{"formula": "Si2GeSn", "sg": "Cm", "case": "-1.5% uniaxial strain along [010]", "xc": "DFT-PBEsol", "remark": "without LO-TO splitting", "ω_max(Γ) [1/cm]": 434}
{"formula": "TlIn3H4O4", "sg": "P1", "xc": "HSE06+D3(BJ)", "remark": "without LO-TO splitting", "ω_max(Γ) [1/cm]": 4241}
{"formula": "BaB5O7F3", "sg": "Cmc21", "xc": "DFT-r2SCAN", "remark": "without LO-TO splitting", "ω_max(Γ) [1/cm]": 1454}
{"formula": "Fe2P", "sg": "I4/mcm", "xc": "DFT-PBEsol", "remark": "without LO-TO splitting", "ω_max(Γ) [1/cm]": 481}
{"formula": "Cd2(SO4)(OH)2", "sg": "C2/c", "xc": "DFT-r2SCAN", "remark": "without LO-TO splitting", "ω_max(Γ) [1/cm]": 3654}
{"formula": "SrGe2F6", "sg": "C2/m", "xc": "r2SCAN+rVV10", "remark": "without LO-TO splitting", "ω_max(Γ) [1/cm]": 547}
{"formula": "Ca2LaSi6", "sg": "P6/mmm", "xc": "DFT-PBEsol", "remark": "without LO-TO splitting", "ω_max(Γ) [1/cm]": 429}
{"formula": "CoIr2Si4", "sg": "C2/m", "xc": "SevenNet-l3i5 (machine-learned potential)", "remark": "without LO-TO splitting", "ω_max(Γ) [1/cm]": 415}
{"formula": "La2Zr2O7", "sg": "Fd-3m", "xc": "DFT-r2SCAN", "remark": "without LO-TO splitting", "ω_max(Γ) [1/cm]": 737}
{"formula": "Rh2CuAl", "sg": "Fm-3m", "xc": "HSEsol", "remark": "without LO-TO splitting", "ω_max(Γ) [1/cm]": 313}
{"formula": "Ni5Al3", "sg": "Cmmm", "case": "ε_biax = +1% in the (010) plane", "xc": "DFT-r2SCAN", "remark": "without LO-TO splitting", "ω_max(Γ) [1/cm]": 398}
{"formula": "GaAlInB2N5", "sg": "Cm", "case": "ε_biax = -1.6% in the (001) plane", "xc": "DFT-r2SCAN", "remark": "without LO-TO splitting", "ω_max(Γ) [1/cm]": 1026}